DFT results

We ran r2SCAN on orthorhombic In<sub>4</sub>CuCa in Cmcm, No. 63 and found that its stiffness coefficient c<sub>11</sub> is 93.5 GPa, its stiffness coefficient c<sub>12</sub> is 31.0 GPa, its stiffness coefficient c<sub>13</sub> is 45.3 GPa, its stiffness coefficient c<sub>22</sub> is 98.8 GPa, its stiffness coefficient c<sub>23</sub> is 31.7 GPa and its stiffness coefficient c<sub>33</sub> is 87.6 GPa.
We ran r2SCAN+rVV10 on C18H32Cl2CoN12O4 in P-1 and found that its stiffness coefficient c<sub>45</sub> is -1.0 GPa, its stiffness coefficient c<sub>46</sub> is -0.5 GPa and its stiffness coefficient c<sub>56</sub> is 1.0 GPa.
We ran r2SCAN on orthorhombic InZn<sub>2</sub>Ag<sub>3</sub> in Pmmn, No. 59 and found that its stiffness coefficient c<sub>44</sub> is 31.0 GPa, its stiffness coefficient c<sub>55</sub> is 30.7 GPa and its stiffness coefficient c<sub>66</sub> is 36.0 GPa.
We ran r2SCAN on triclinic Al<sub>17</sub>O<sub>21</sub>N<sub>3</sub> in P1, No. 1 and found that its stiffness coefficient c<sub>45</sub> is 2.9 GPa, its stiffness coefficient c<sub>46</sub> is 1.3 GPa and its stiffness coefficient c<sub>56</sub> is -6.1 GPa.
We ran r2SCAN+U on triclinic FeSn<sub>2</sub>V<sub>3</sub>P<sub>6</sub>O<sub>24</sub> in P1, No. 1 and found that its stiffness coefficient c<sub>24</sub> is 1.9 GPa, its stiffness coefficient c<sub>25</sub> is -0.2 GPa, its stiffness coefficient c<sub>26</sub> is -0.5 GPa, its stiffness coefficient c<sub>34</sub> is 4.1 GPa, its stiffness coefficient c<sub>35</sub> is -0.5 GPa and its stiffness coefficient c<sub>36</sub> is 0.5 GPa.
When triclinic C<sub>8</sub>H<sub>5</sub>BrO<sub>4</sub> in P-1, No. 2 is calculated with r2SCAN+rVV10, the stiffness coefficient c<sub>44</sub> is 15.3 GPa, the stiffness coefficient c<sub>55</sub> is 22.8 GPa, the stiffness coefficient c<sub>66</sub> is 11.4 GPa, the stiffness coefficient c<sub>14</sub> is 8.0 GPa, the stiffness coefficient c<sub>15</sub> is 18.0 GPa and the stiffness coefficient c<sub>16</sub> is 4.9 GPa.
When tetragonal SrP<sub>2</sub>F<sub>12</sub> in P-4m2, No. 115 is calculated with r2SCAN+rVV10, the stiffness coefficient c<sub>11</sub> is 30.9 GPa, the stiffness coefficient c<sub>12</sub> is 8.8 GPa, the stiffness coefficient c<sub>13</sub> is 14.9 GPa, the stiffness coefficient c<sub>33</sub> is 20.5 GPa, the stiffness coefficient c<sub>44</sub> is 9.5 GPa and the stiffness coefficient c<sub>66</sub> is 2.6 GPa.
When Ge2OF5 in C2/m is calculated with r2SCAN, the stiffness coefficient c<sub>44</sub> is 26.8 GPa, the stiffness coefficient c<sub>55</sub> is 24.2 GPa, the stiffness coefficient c<sub>66</sub> is 21.5 GPa, the stiffness coefficient c<sub>15</sub> is 24.7 GPa, the stiffness coefficient c<sub>25</sub> is 1.5 GPa and the stiffness coefficient c<sub>35</sub> is 3.8 GPa.
When C8H16Au2N8Ni in C2/m is calculated with r2SCAN+rVV10, the stiffness coefficient c<sub>46</sub> is -1.1 GPa.
When VO2 in P1 is calculated with r2SCAN+U, the stiffness coefficient c<sub>44</sub> is 99.1 GPa, the stiffness coefficient c<sub>55</sub> is 92.1 GPa, the stiffness coefficient c<sub>66</sub> is 78.7 GPa, the stiffness coefficient c<sub>14</sub> is 7.9 GPa, the stiffness coefficient c<sub>15</sub> is -12.1 GPa and the stiffness coefficient c<sub>16</sub> is 0.0 GPa.
When FePd3 in Pmmn is calculated with r2SCAN, the stiffness coefficient c<sub>44</sub> is 38.9 GPa, the stiffness coefficient c<sub>55</sub> is 31.7 GPa and the stiffness coefficient c<sub>66</sub> is 49.1 GPa.
We ran r2SCAN on kappa-Al<sub>2</sub>O<sub>3</sub> and found that its stiffness coefficient c<sub>44</sub> is 113 GPa, its stiffness coefficient c<sub>55</sub> is 90.7 GPa and its stiffness coefficient c<sub>66</sub> is 141 GPa.
When Cs2Se3 in Cmc21 is calculated with r2SCAN+rVV10, the stiffness coefficient c<sub>44</sub> is 6.5 GPa, the stiffness coefficient c<sub>55</sub> is 9.9 GPa and the stiffness coefficient c<sub>66</sub> is 10.5 GPa.
We ran r2SCAN on Y2IrPdAl4 in Amm2 and found that its stiffness coefficient c<sub>44</sub> is 37.4 GPa, its stiffness coefficient c<sub>55</sub> is 57.5 GPa and its stiffness coefficient c<sub>66</sub> is 90.2 GPa.
We ran r2SCAN on orthorhombic Zn<sub>4</sub>Pt<sub>4</sub>Ca<sub>3</sub> in Immm, No. 71 and found that its stiffness coefficient c<sub>11</sub> is 136 GPa, its stiffness coefficient c<sub>12</sub> is 87.4 GPa, its stiffness coefficient c<sub>13</sub> is 67.7 GPa, its stiffness coefficient c<sub>22</sub> is 122 GPa, its stiffness coefficient c<sub>23</sub> is 74.1 GPa and its stiffness coefficient c<sub>33</sub> is 147 GPa.
We ran r2SCAN+rVV10 on monoclinic PtLa<sub>6</sub>Se<sub>5</sub> in C2/m, No. 12 and found that its stiffness coefficient c<sub>11</sub> is 115 GPa, its stiffness coefficient c<sub>12</sub> is 42.8 GPa, its stiffness coefficient c<sub>13</sub> is 56.0 GPa, its stiffness coefficient c<sub>22</sub> is 116 GPa, its stiffness coefficient c<sub>23</sub> is 55.4 GPa and its stiffness coefficient c<sub>33</sub> is 103 GPa.